Computed values

| Formula | Space group | Theory | Remark | Total magnetic moment [μB per formula unit] |
|---|---|---|---|---|
| AuNpCl6 | P-1, No. 2 | r2SCAN+rVV10 | - | 0.00 |
| Sc3SiC | P4/mbm, No. 127 | DFT (r2SCAN) | - | 0.00 |
| Cs5GeSbAs2 | Pnma, No. 62 | hybrid DFT (HSE06) | - | 0.00 |
| AgAl8 | P-3m1, No. 164 | DFT (r2SCAN) | - | 0.00 |
| Zr3Ti2AlSi2N | Cmcm, No. 63 | DFT (r2SCAN) | the magnetic order is undecided | 1.03 |
| Fe4SiO5(PO4)F | Cc, No. 9 | r2SCAN+U | - | 0.00 |
| V3SiN | Cmcm, No. 63 | DFT (r2SCAN) | - | 0.00 |
| SrCoMnN2 | P-1 | DFT (r2SCAN) | - | 0.00 |
| SrPbGeO4 | P2_12_12_1, No. 19 | DFT (r2SCAN) | - | 0.00 |
| RuNiCo6 | Pmm2 | BEEF-vdW | another spin order may be lower | 10.05 |
| Zr2Te5 | Pmma, No. 51 | r2SCAN+rVV10 | - | 0.00 |
| LaCrH6 | R-3m, No. 166 | BLYP | doubtful: it relaxed to a cell whose proportions differ from the given one's by over 8% | 0.00 |
| IrPtRu2Ni4Si4 | I4mm, No. 107 | vdW-DF-C09 | - | 0.00 |
| Co6Ni5Ir | Cmmm, No. 65 | DFT (r2SCAN) | - | 15.69 |
| Na5GeP3 | P2_1/c, No. 14 | hybrid DFT (HSE06) | - | 0.00 |
| Cs2ZnGeTe4 | I-42m | r2SCAN+rVV10 | - | 0.00 |
| Hf5ZnB8 | R-3m, No. 166 | DFT (r2SCAN) | - | 0.00 |
| Cr6FePd5 | Immm | DFT (r2SCAN) | another spin order may be lower | 18.14 |
| Ti3Cu2 | I4/mmm, No. 139 | DFT (r2SCAN) | - | 0.00 |
| TiPdSi | Pnma, No. 62 | DFT (r2SCAN) | - | 0.00 |
| FeNb3Se6 | P6_322, No. 182 | DFT (r2SCAN) | - | 0.00 |
| UCoSn | P-62m | DFT (r2SCAN) | - | 2.14 |
| CoCu2 | I4/mmm | WC | another spin order may be lower | 1.6 |
| Zr2FeSe2S2 | Cm, No. 8 | DFT-PBE | another spin order may be lower | 2.00 |